Calculated properties

Within MACE-MPA-0 (machine-learned potential), BaVO3 (P21/m, No. 11) is found to have a conventional cell volume of 181.5 Å³, a number of formula units Z of 2 and a volume per atom of 18.15 Å³.

vacancy-ordered double perovskite Cs2PbCl6 (Fm-3m) was studied in DFT-r2SCAN, where its unit cell volume equals 1173 Å³ and its number of atoms in the cell equals 36.

Ge3Sn (P2/m, No. 10) was studied in DFT-r2SCAN, where its cell volume V equals 206.5 Å³ and its number of formula units Z equals 2.

Within WC, Sr2AgTl (P21/m, No. 11) (remark: doubtful: it relaxed to a cell whose proportions differ from the given one's by over 8%) is found to have a conventional cell volume of 257.2 Å³ and a number of atoms in the cell of 8.